Simulation summary

| crystal | symmetry | case | method | result |
|---|---|---|---|---|
| orthorhombic Ag2MnSbS4 | Pmn2_1 | - | r²SCAN | bulk modulus B 40.2 GPa |
| orthorhombic Ti3NiIr2InAl2 | Amm2 | 193Ir Mössbauer spectrum | r²SCAN | iridium isomer shift referenced to metallic iridium 1.31 mm/s |